Q: What does r²SCAN give for ScInPbCl6 [P312] (+0.5% uniaxial strain along [0001])?
A: The calculated VBM–CBM gap is 3.18 eV.

Task: estimate the r2SCAN+U result for the silver copper fluoride Ag₂Cu₂F₇ [C2/m].
Answer: N_4d(EF) of Ag in states/(eV·Ag atom) 0.70, N_3d(EF) of Cu in states/(eV·Cu atom) 0.028 and N_2p(EF) of F in states/(eV·F atom) 0.082

Task: estimate the r2SCAN+rVV10 result for C₇H₇ClN₂S [P1̄].
Answer: conduction-band density-of-states effective mass 8.9 m_0, effective density of states in the conduction band at 300 K 6.6e+20 cm⁻³, CB1–CB2 separation 0.06 eV, hole effective mass 9.9 m_0, effective hole mass for density of states calculations 13 m_0 and effective density of states in the valence band at 300 K 1.2e+21 cm⁻³

Q: What does r2SCAN+rVV10 shifted to the HSE06 gap give for Rb₂Cu₂SeS [Amm2]?
A: The calculated absorption onset energy minus bandgap is 0.02 eV, the direct absorption edge (α = 10 μm⁻¹) is 2.81 eV, the linear absorption coefficient (direct transitions, 589 nm) is 0.00 per μm and the ideal PCE at 0.5 μm absorber thickness (direct transitions only) is 9.6 %.

Task: estimate the r²SCAN result for the Sc-Ni-Ru-Zn compound ScNiRuZn [F4̄3m].
Answer: interband imaginary permittivity ε″ at 3 eV 17 and interband imaginary permittivity ε″ at 5 eV 8.5

Q: What does HSE give for pyrochlore Ho₂Mn₂O₇ (remark: 4f levels left out)?
A: The calculated minimum direct band gap is 2.77 eV.

Q: What does r²SCAN give for the tin tungsten molybdenum telluride Sn₂WMoTe₈ [P3m1]?
A: The optical reflectance for 589 nm light is 40.39 %, the optical constant n at 589 nm is 3.343, the absorption index k at 589 nm is 1.889, the optical constant n at 193 nm is 1.312 and the absorption index k at 193 nm is 2.082.

Task: estimate the r²SCAN result for the calcium cobalt arsenide CaCo₆As₄ [P6̄m2].
Answer: formation enthalpy -0.29 eV/atom

Task: estimate the SevenNet-0 (machine-learned potential) result for MgScNO [Pmma].
Answer: lowest q = 0 optical phonon frequency ν_opt (minus sign if imaginary) 113.9 cm-1

Task: estimate the r²SCAN result for the calcium silver fluoride CaAg₂F₅ [Pbcn].
Answer: total magnetic moment per atom 0.12 μB/atom

Q: What does GGA-PBEsol give for the Ti-Nb-Mo compound TiNb₂Mo₃ [Cmm2] (+2.4% isotropic strain within the (100) plane)?
A: The DOS near EF (about ±0.2 eV) is 1.058 states/eV per atom, the strain energy is 19.46 meV per atom and the mean biaxial stress (tension positive) is 7.462 GPa.

Task: estimate the HSE result for Cd4SSeTe2 [R3m] (+0.5% biaxial strain in the (0001) plane).
Answer: calculated minimum direct band gap 0.935 eV, strain energy 0.383 meV per atom and mean biaxial stress (tension positive) 0.394 GPa

Task: estimate the r²SCAN result for palladium diphosphide [Pa3̄].
Answer: G_VRH 100.4 GPa, VRH Young's modulus 247.4 GPa, single-crystal elastic constant C11 344.4 GPa, single-crystal elastic constant C12 58.64 GPa and single-crystal elastic constant C44 79.03 GPa

Q: What does r2SCAN+rVV10 and r2SCAN give for BiSbTeSe2 [R3m]?
A: The elastic modulus c11 is 84.7 GPa, the elastic modulus c12 is 23.0 GPa, the elastic modulus c13 is 19.5 GPa, the elastic modulus c33 is 35.7 GPa, the elastic modulus c44 is 17.9 GPa and the elastic modulus c14 is -9.3 GPa.

Q: What does r²SCAN give for the sodium cobalt manganese sulfide Na₂CoMn₂S₆ [C2/m]?
A: The volume is 18.6 Å3/atom.

Q: What does r²SCAN give for V₂₀Si₄C₇P [Cmm2]?
A: The B0 is 246 GPa.